crystal; symmetry; case; method; result
cubic ZrN; -; (110) face, outermost layer a half layer of ZrN, subsurface ZrN; r2SCAN; "outward relaxation of surface Zr atoms relative to the slab center -0.24 angstrom; outward relaxation of surface N atoms relative to the slab center -0.10 angstrom"
HgAg2SiS4; Pmn21; (010) face, outermost layer Ag2S2, subsurface SiS; r2SCAN; "outward relaxation of surface S atoms relative to the slab center 0.15 angstrom; outward relaxation of surface Ag atoms relative to the slab center -0.57 angstrom"
scheelite-type CaMoO4; I41/a; (101) surface, ending in O over O, Mo and O; r2SCAN; outward relaxation of surface O atoms relative to the slab center -0.09 angstrom
SrAl2SiO3N2; P212121; (010) surface, ending in N (out of AlN) over Al (out of AlN), Sr, O, AlON, SiO, SiO, AlON, O, Sr, AlN, AlN and Sr; r2SCAN; outward relaxation of surface N atoms relative to the slab center -0.24 angstrom
CoPrSb2; P4/nmm; (100) face, outermost layer CoPrSb2, subsurface CoPrSb2; r2SCAN; "outward relaxation of surface Co atoms relative to the slab center -0.22 angstrom; outward relaxation of surface Pr atoms relative to the slab center -0.13 angstrom"
KBrO4; Pnma; (100) face, outermost layer O (out of 3 O), subsurface Br, 2 O (out of 3 O), K, O, O, K and 3 O; r2SCAN; outward relaxation of surface O atoms relative to the slab center 0.04 angstrom
ordered AgIn0.5Ga0.5O2; P-3m1; (01-11) face, outermost layer a half layer of Ga, subsurface O; r2SCAN; outward relaxation of surface Ga atoms relative to the slab center -0.97 angstrom
AlMgSi; Pnma; (001) face, outermost layer Mg, subsurface Si; r2SCAN; outward relaxation of surface Mg atoms relative to the slab center -0.20 angstrom
Heusler SnTiRu2; -; (100) face, outermost layer a half layer of Ru, subsurface TiSn; r2SCAN; outward relaxation of surface Ru atoms relative to the slab center -0.27 angstrom
Al2Si2O9H4; Cc; (010) face, outermost layer SiO (out of AlSiO2H), subsurface O, O, H, AlOH (out of AlSiO2H) and SiO2; r2SCAN+rVV10; "outward relaxation of surface Si atoms relative to the slab center -0.75 angstrom; outward relaxation of surface O atoms relative to the slab center -0.17 angstrom"
BaVO6As; P21/c; (011) face, outermost layer O, subsurface O and BaAs; r2SCAN; outward relaxation of surface O atoms relative to the slab center -0.36 angstrom
CaLaAl3O7; P21; (001) surface, ending in O over LaAlO; r2SCAN; outward relaxation of surface O atoms relative to the slab center -0.23 angstrom
cubic BaTiO3; Pm-3m; (211) surface, ending in half a plane of O over BaTiO; r2SCAN; outward relaxation of surface O atoms relative to the slab center 0.35 angstrom
hexagonal NiAgO2; P63/mmc; (10-10) face, outermost layer AgO2, subsurface 2 Ni; r2SCAN; "outward relaxation of surface Ag atoms relative to the slab center -0.03 angstrom; outward relaxation of surface O atoms relative to the slab center -0.03 angstrom"
CaCN2; Pnma; (010) face, outermost layer CaCN2, subsurface CaCN2; r2SCAN; "outward relaxation of surface Ca atoms relative to the slab center -0.20 angstrom; outward relaxation of surface C atoms relative to the slab center -0.06 angstrom; outward relaxation of surface N atoms relative to the slab center -0.07 angstrom"
La5Rh4; Pnma; (001) surface, ending in 2 La over 2 La and Rh; r2SCAN; outward relaxation of surface La atoms relative to the slab center -0.18 angstrom